DFT results

[LDA] Fe6GaTl (space group P4/mmm): unit cell volume = 97.30 Å³, number of formula units Z = 1
[PBEsol] SiGe (space group I-4m2): cell volume V = 257.4 Å³, number of formula units Z = 6, volume per atom = 21.45 Å³
[r2SCAN] HfPt2CdSb2 (space group I-42d): unit-cell volume = 524.4 Å³, number of atoms in the cell = 24, volume per atom = 21.85 Å³
[r2SCAN] NiAu (space group P4/nmm): unit cell volume (Z = 2) = 56.36 Å³, volume per atom = 14.09 Å³
[LDA] NbO (space group Pm-3m): unit cell volume = 73.90 Å³, number of formula units Z = 3
[MACE-MPA-0 (machine-learned potential)] MnZrO3 (space group R3c) (remark: not the ground state): volume of the conventional unit cell (hexagonal axes, Z = 6) = 391.7 Å³
[r2SCAN] Ga5As3Te3 (space group Pc): volume of the unit cell (22 atoms) = 582.1 Å³
[r2SCAN] Ta2Mo (space group P-3m1): unit cell volume = 102.5 Å³, number of formula units Z = 2